Task: estimate the optPBE-vdW result for Ti4RuCu (P4/mmm).
Answer: volume of the conventional unit cell 93.34 Å³ and number of formula units Z 1

Q: What does PET-OMat-S+D3(BJ) (machine-learned potential) give for rhombohedral Sr₂PtSe (R3̄m, #166)?
A: The volume of the conventional unit cell (hexagonal axes) is 349.3 Å³ and the number of formula units Z is 3.

Q: What does PBEsol give for trigonal WMoSi₂C₄ (P3m1, #156)?
A: The volume of the conventional unit cell is 91.17 Å³ and the number of formula units Z is 1.

Q: What does PBEsol give for orthorhombic MgRh₄In₃ (Cmmm, #65)?
A: The volume of the conventional unit cell is 253.4 Å³ and the number of atoms in the cell is 16.

Task: estimate the HSE06 result for trigonal Na₂Mg₆(CO₃)₇ (P3̄, #147).
Answer: volume of the conventional unit cell (Z = 2) 694.1 Å³

Task: estimate the SevenNet-0+D3(BJ) (machine-learned potential) result for monoclinic Na₂TiO₃ (C2/c, #15).
Answer: volume of the conventional unit cell (24 atoms) 317.6 Å³

Task: estimate the optB88-vdW result for hexagonal chromium monohydride.
Answer: volume of the conventional unit cell 26.84 Å³ and number of atoms in the cell 4

Q: What does GFN1-xTB (tight binding) give for monoclinic Ge₉Sn₂C (Cm, #8)?
A: The volume of the conventional unit cell is 1080 Å³ and the number of atoms in the cell is 48.

Q: What does r²SCAN give for triclinic In₁₇RuWMo₂O₃₆ (P1, #1)?
A: The volume of the conventional unit cell (57 atoms) is 696.5 Å³ and the volume per atom is 12.22 Å³.

Q: What does r²SCAN give for antifluorite rubidium telluride?
A: The volume of the conventional unit cell is 625.6 Å³, the number of atoms in the cell is 12 and the volume per atom is 52.13 Å³.

Task: estimate the HSE06 result for tetragonal InAlF₄ (P4/mbm, #127).
Answer: volume of the conventional unit cell 170.0 Å³ and number of formula units Z 2

Task: estimate the PBE+D3 result for triclinic N₂S₄O₄ (P1, #1).
Answer: volume of the conventional unit cell (Z = 1) 172.3 Å³